DFT results

TiSb₂ (titanium diantimonide) in I4/mcm, #140; r2SCAN with spin–orbit coupling (remark: The undoped crystal's own electrons and holes change the coefficient by 10 μV/K or more up to 10²¹ per cm³ at 300 K, up to 10²¹ at 600 K and up to 10²¹ at 900 K, and the second set's often at heavier doping and lower temperature too. Those values, of which some even have their sign reversed, hang on the overlap, and on giving electrons and holes the same relaxation time. HSE06 gives these bands no gap); intrinsic thermopower at 300 K -22 μV/K; intrinsic thermopower at 600 K -27 μV/K; intrinsic thermopower at 900 K -14 μV/K
Mn3 S4 Zn1 in Pmn2₁, #31; HSE06; calculated smallest direct gap 3.50 eV
Ag2ZnSnSTe3 in Cm, -1% biaxial strain in the (001) plane; PET-MAD-S 1.6+D3(BJ) (machine-learned potential); strain energy 0.840 meV/atom; average in-plane normal stress (+ tensile, − compressive) -0.477 GPa
Ho4NiGa12 in Im-3m; r2SCAN, from the optical spectrum; ħω_p (Drude) 3.50 eV